Zr3Ir2AgAl3 (P-62m); LDA; volume of the conventional unit cell (9 atoms): 153.5 Å³
EuAgTeF (P4/nmm); BEEF-vdW; volume of the conventional unit cell: 188.4 Å³; number of atoms in the cell: 8
La2AuAg3 (Pmm2); BLYP; volume of the conventional unit cell: 161.5 Å³; number of formula units Z: 1
VSnS2Se2 (Pm); PBE+D3(BJ); volume of the conventional unit cell (Z = 1): 127.9 Å³; volume per atom: 21.32 Å³
Ta4Ge3C (Pm); PBE; volume of the conventional unit cell: 131.5 Å³; number of atoms in the cell: 8; volume per atom: 16.44 Å³
cubic magnesium fluorozirconate; r2SCAN; volume of the conventional unit cell (Z = 4): 505.3 Å³; volume per atom: 15.79 Å³
Cd3HgSe2Te2 (Pmm2); PBE; volume of the conventional unit cell: 265.9 Å³; number of formula units Z: 1
TlTiVO6 (P4_2nm); r2SCAN; volume of the conventional unit cell: 203.2 Å³; number of formula units Z: 2
MgZnSn2As4 (I-4); LDA; volume of the conventional unit cell: 416.7 Å³; number of formula units Z: 2
Ta3Os3SiB2 (P-62m); r2SCAN; volume of the conventional unit cell: 119.8 Å³; number of formula units Z: 1
sodium bismuth disulfide (R-3m); revPBE; volume of the conventional unit cell (hexagonal axes): 307.6 Å³; number of atoms in the cell: 12
Cu2ZnSnO4 (I-42m); r2SCAN+rVV10; volume of the conventional unit cell (Z = 2): 186.2 Å³; volume per atom: 11.64 Å³
Sc2BiTe (C2/m); PET-MAD-S 1.6 (machine-learned potential); volume of the conventional unit cell: 210.8 Å³; number of formula units Z: 2
Ga2BAs3 (I-4m2); PBE; volume of the conventional unit cell (12 atoms): 243.8 Å³; volume per atom: 20.31 Å³
TaMo2CrN4 (P-6m2); PBEsol; volume of the conventional unit cell: 76.52 Å³; number of formula units Z: 1
Pt2NiRu3 (R3m); r2SCAN; volume of the conventional unit cell (hexagonal axes): 293.3 Å³; number of formula units Z: 3
Li2PdGa (F-43m); optB88-vdW; volume of the conventional unit cell: 224.9 Å³; number of atoms in the cell: 16
IrV3O9 (C2/c); r2SCAN+U; volume of the conventional unit cell (52 atoms): 798.7 Å³
ordered CdS0.25Te0.75 (I-42m); Stillinger-Weber (force field); volume of the conventional unit cell: 503.7 Å³; number of atoms in the cell: 16; volume per atom: 31.48 Å³
Ti5CO2N2 (R-3m); r2SCAN; volume of the conventional unit cell (hexagonal axes): 292.5 Å³; number of formula units Z: 3
TiPtSi2 (Pmn21); PET-MAD-S 1.6 (machine-learned potential); volume of the conventional unit cell: 114.6 Å³; number of formula units Z: 2
C6H6O4 (P2_1); r2SCAN+D3(BJ) (remark: doubtful: the cell isn't fully relaxed); volume of the conventional unit cell (Z = 2): 293.0 Å³
Mo2Se3Te (Pm); r2SCAN+D3(BJ); volume of the conventional unit cell: 134.0 Å³; number of atoms in the cell: 6
La3Ge3Br2 (C2/m); r2SCAN+rVV10; volume of the conventional unit cell: 871.7 Å³; number of atoms in the cell: 32
Ta3TiV2Cu2 (Pmm2); r2SCAN; volume of the conventional unit cell (8 atoms): 121.9 Å³
Cs2Li3FeO4 (Ibam); PBE+U; volume of the conventional unit cell: 623.6 Å³; number of atoms in the cell: 40
B2NP (P3m1); PBEsol; volume of the conventional unit cell: 34.77 Å³; number of atoms in the cell: 4
diamond cubic elemental silicon; PET-MAD-S 1.6 (machine-learned potential); volume of the conventional unit cell: 161.3 Å³; number of atoms in the cell: 8; volume per atom: 20.17 Å³
HgHfCl6 (R-3); r2SCAN+D3(BJ)-ATM; volume of the conventional unit cell (hexagonal axes, 24 atoms): 603.1 Å³
RbLiSi2Te3 (R3c); r2SCAN; volume of the conventional unit cell (hexagonal axes, 42 atoms): 1419 Å³
Y3SbTe2Cl2 (Cmmm); r2SCAN; volume of the conventional unit cell: 522.4 Å³; number of formula units Z: 2
HfNTe (P4/nmm); r2SCAN+rVV10; volume of the conventional unit cell: 129.4 Å³; number of atoms in the cell: 6; volume per atom: 21.56 Å³